Computed values

Formula & Space group & Theory & Remark & Result \\
\hline
In$_2$Co$_3$B$_2$ & Cmmm, orthorhombic & HSEsol & - & unit cell volume (14 atoms) 163.7 Å³; volume per atom 11.70 Å³ \\
RhRb$_3$O$_3$ & Cmcm, orthorhombic & r²SCAN & - & cell volume V 632.8 Å³; number of atoms in the cell 28; volume per atom 22.60 Å³ \\
alpha-elemental tin & - & B3LYP & - & conventional cell volume (8 atoms) 297.2 Å³ \\
Au3TeF8 & C222 & GGA-PBEsol & - & conventional cell volume 449.4 Å³; number of atoms in the cell 24 \\
oxygen difluoride (OF$_2$) & P4$_2$/mnm, tetragonal & vdW-DF-cx & - & volume of the unit cell (Z = 2) 81.47 Å³ \\
rock-salt CsH & Fm-3m & r²SCAN & - & unit cell volume 259.2 Å³; number of formula units Z 4; volume per atom 32.40 Å³ \\
CuAu$_3$ & Pmmn, orthorhombic & GGA-PBEsol & - & unit cell volume (Z = 2) 125.8 Å³ \\
Cu2GaAlS4 & I-4 & HSE & - & cell volume 301.5 Å³; number of atoms in the cell 16 \\
PtRhIr$_2$ & P4mm, tetragonal & PET-MAD-S 1.6 (machine-learned potential) & - & volume of the unit cell 57.54 Å³; number of atoms in the cell 4; volume per atom 14.39 Å³ \\
InCaO$_2$Cl & C2/m, monoclinic & MACE-MPA-0+D3(BJ) (machine-learned potential) & - & volume of the unit cell (Z = 4) 364.3 Å³ \\
MgCa$_3$O$_4$ & Cmmm, orthorhombic & rigid-ion Morse (force field) & - & unit cell volume (Z = 2) 202.8 Å³ \\
Na4GaBr5 & C2/m & GGA-PBEsol & - & volume of the unit cell 534.7 Å³; number of atoms in the cell 20 \\
In$_2$W$_2$PC & Amm2, orthorhombic & PBE+D3(BJ) & - & volume of the unit cell 199.7 Å³; number of formula units Z 2 \\
PtPd$_2$TeS$_4$Se & P1, triclinic & rVV10 & - & unit cell volume (9 atoms) 181.7 Å³ \\
CrVW$_3$N$_5$ & R3m, rhombohedral & PET-OMat-S (machine-learned potential) & not the ground state & unit cell volume (hexagonal axes, Z = 3) 290.6 Å³ \\
AlIn$_3$Sb$_4$ & P$\bar{4}$3m, cubic & HSEsol & - & cell volume V 259.9 Å³; number of formula units Z 1 \\